Calculated properties

Within PBEsol, a Sn-for-Nb substitution (SnNb) in TiNbCo4 (F-43m) (1-in-4 replacement) (remark: doubtful) is found to have a net μ_spin per cell of 4.777 μB.
Within LDA, NbWRhAl (P4mm) is found to have a calculated bandgap energy of 0.0 eV.
Ba2Cr2Se3S (Pm) was studied in PBE, where its formation energy equals -1.2 eV/atom.
Eu3Pt3SiP2 (P-6m2) was studied in r2SCAN (remark: the magnetic order is undecided), where its magnetic moment per atom equals 0.0 Bohr magnetons per atom.
HfWMoC2 (R3m) was studied in PBEsol, where its ρλ figure of merit for c-axis transport equals 8.670 10⁻¹⁶ Ω m².
epsilon-ZrH2 was studied in r2SCAN, where its near-Fermi-level density of states (DOS, window half-width ≈ 0.2 eV) equals 0.198 states/eV per atom and its ⟨vF⟩ equals 4.504 10⁵ m/s.
MnCoB (P-62m) was studied in r2SCAN, where its density equals 7.41 g/cm3, its cohesive energy per atom equals 5.09 eV/atom and its density of states at the Fermi energy equals 0.332 per eV per atom.
beta1-Cu3Al (Fm-3m) (biaxially strained by +1.6% in the (001) plane) was studied in PBE, where its near-Fermi-level density of states (DOS, window half-width ≈ 0.2 eV) equals 0.262 states/eV per atom and its ⟨vF⟩ equals 11.90 10⁵ m/s.